Calculated properties

rhombohedral CrS₂ (space group R3m, rhombohedral) | r2SCAN+rVV10 shifted to the HSE06 gap | calculated absorption threshold measured from the band-gap energy: 0.09 eV | direct absorption onset at α = 10 μm⁻¹: 1.13 eV | optical absorption coefficient for vertical transitions at a wavelength of 589 nm: 9.2 per μm | ideal solar cell efficiency for a 0.5 μm thick absorber with direct absorption only: 29.9 %